crystal	space group	theory	remark	net spin moment [μB/atom]
Bi2AuS2Cl3	C2/m	vdW-DF3-opt2	-	0.00
Bi2PoO4Cl2	I4/mmm, No. 139	r²SCAN+rVV10	-	0.00
PbNi2F6	Fm-3m, No. 225	DFT-PBE	-	0.00
Mg2Al	P-62m	DFT-r2SCAN	-	0.00
Y3Mg2TiS8	R-3m	DFT-r2SCAN	the magnetic order is undecided	0.07
AuCrGeS4	P2/m	DFT-r2SCAN	-	0.00
Sr2GaNbO6	I4/m, No. 87	DFT-r2SCAN	-	0.00
SrCaCl3	Cmmm, No. 65	DFT-r2SCAN	-	0.00